## NiNbP8 [P-31c]
r2SCAN meta-GGA results
ħω_p: 2.79 eV
root-mean-square Fermi velocity: 4.33 ×10⁵ m/s
ρλ: 29.8 ×10⁻¹⁶ Ω m²
lowest plasma frequency ωp: 2.66 eV
ωp,max: 3.03 eV
figure of merit ρλ along the optimal transport axis: 24.3 ×10⁻¹⁶ Ω m²

## Zn4Rh5Si [P4/mmm]
r2SCAN meta-GGA results
ħω_p: 5.15 eV
root-mean-square Fermi velocity: 6.70 ×10⁵ m/s
ρλ: 12.8 ×10⁻¹⁶ Ω m²
lowest plasma frequency ωp: 3.73 eV
ωp,max: 5.73 eV
figure of merit ρλ along the optimal transport axis: 10.3 ×10⁻¹⁶ Ω m²

## Hg4SrF12 [Im-3]
r2SCAN meta-GGA results
ħω_p: 2.49 eV
root-mean-square Fermi velocity: 3.68 ×10⁵ m/s
ρλ: 29.6 ×10⁻¹⁶ Ω m²
degree of transport spin polarisation: -15 %

## InCdLa2 [Fm-3m]
r2SCAN meta-GGA results
ħω_p: 2.56 eV
root-mean-square Fermi velocity: 3.85 ×10⁵ m/s
ρλ: 33.0 ×10⁻¹⁶ Ω m²
degree of transport spin polarisation: 21 %

## Zr2Te3 [C2/c]
r2SCAN+rVV10 results
ħω_p: 3.44 eV
root-mean-square Fermi velocity: 4.86 ×10⁵ m/s
ρλ: 21.5 ×10⁻¹⁶ Ω m²
lowest plasma frequency ωp: 2.45 eV
ωp,max: 4.18 eV
figure of merit ρλ along the optimal transport axis: 15.3 ×10⁻¹⁶ Ω m²

## Ti2Nb2C3 [C2/m]
r2SCAN meta-GGA results
ħω_p: 3.23 eV
root-mean-square Fermi velocity: 3.88 ×10⁵ m/s
ρλ: 20.0 ×10⁻¹⁶ Ω m²
lowest plasma frequency ωp: 2.59 eV
ωp,max: 3.90 eV
figure of merit ρλ along the optimal transport axis: 14.6 ×10⁻¹⁶ Ω m²

## Ba5Ga5Pb [P-6m2]
r2SCAN meta-GGA results
ħω_p: 2.44 eV
root-mean-square Fermi velocity: 4.87 ×10⁵ m/s
ρλ: 46.4 ×10⁻¹⁶ Ω m²
lowest plasma frequency ωp: 1.94 eV
ωp,max: 2.66 eV
figure of merit ρλ along the optimal transport axis: 42.2 ×10⁻¹⁶ Ω m²

## Pd2Rh2Ti3 [C2/m]
r2SCAN meta-GGA results
ħω_p: 2.79 eV
root-mean-square Fermi velocity: 2.38 ×10⁵ m/s
ρλ: 17.0 ×10⁻¹⁶ Ω m²
lowest plasma frequency ωp: 2.52 eV
ωp,max: 3.13 eV
figure of merit ρλ along the optimal transport axis: 13.8 ×10⁻¹⁶ Ω m²

## IrYH3 [Cmcm]
r2SCAN meta-GGA results
ħω_p: 4.38 eV
root-mean-square Fermi velocity: 9.72 ×10⁵ m/s
ρλ: 25.2 ×10⁻¹⁶ Ω m²
lowest plasma frequency ωp: 0.72 eV
ωp,max: 7.51 eV
figure of merit ρλ along the optimal transport axis: 8.61 ×10⁻¹⁶ Ω m²

## Y4Sb3Te [Pmmm]
r2SCAN+rVV10 results
ħω_p: 3.60 eV
root-mean-square Fermi velocity: 7.81 ×10⁵ m/s
ρλ: 30.0 ×10⁻¹⁶ Ω m²
lowest plasma frequency ωp: 3.54 eV
ωp,max: 3.70 eV
figure of merit ρλ along the optimal transport axis: 28.8 ×10⁻¹⁶ Ω m²

## PtIrRhHf [Pmmm]
r2SCAN meta-GGA results
ħω_p: 5.48 eV
root-mean-square Fermi velocity: 6.18 ×10⁵ m/s
ρλ: 10.5 ×10⁻¹⁶ Ω m²
lowest plasma frequency ωp: 5.25 eV
ωp,max: 5.73 eV
figure of merit ρλ along the optimal transport axis: 9.69 ×10⁻¹⁶ Ω m²

## SnCa2SbO6 [P2_1/m]
r2SCAN meta-GGA results
ħω_p: 2.32 eV
root-mean-square Fermi velocity: 5.30 ×10⁵ m/s
ρλ: 51.6 ×10⁻¹⁶ Ω m²
lowest plasma frequency ωp: 1.28 eV
ωp,max: 3.39 eV
figure of merit ρλ along the optimal transport axis: 26.0 ×10⁻¹⁶ Ω m²

## InAg3Sr3 [C2/m]
r2SCAN meta-GGA results
ħω_p: 2.91 eV
root-mean-square Fermi velocity: 4.02 ×10⁵ m/s
ρλ: 25.6 ×10⁻¹⁶ Ω m²
lowest plasma frequency ωp: 2.01 eV
ωp,max: 3.58 eV
figure of merit ρλ along the optimal transport axis: 17.4 ×10⁻¹⁶ Ω m²

## La2Ni4InSb3 [P-4m2]
r2SCAN meta-GGA results
ħω_p: 3.96 eV
root-mean-square Fermi velocity: 4.92 ×10⁵ m/s
ρλ: 16.5 ×10⁻¹⁶ Ω m²
lowest plasma frequency ωp: 3.27 eV
ωp,max: 4.26 eV
figure of merit ρλ along the optimal transport axis: 14.2 ×10⁻¹⁶ Ω m²

## Fe12Sc2P7 [Pm]
r2SCAN meta-GGA results
ħω_p: 1.19 eV
root-mean-square Fermi velocity: 1.20 ×10⁵ m/s
lowest plasma frequency ωp: 0.98 eV
ωp,max: 1.31 eV

## In6Pd4Sr [P-6m2]
r2SCAN meta-GGA results
ħω_p: 5.13 eV
root-mean-square Fermi velocity: 7.91 ×10⁵ m/s
ρλ: 15.8 ×10⁻¹⁶ Ω m²
lowest plasma frequency ωp: 4.14 eV
ωp,max: 6.69 eV
figure of merit ρλ along the optimal transport axis: 10.2 ×10⁻¹⁶ Ω m²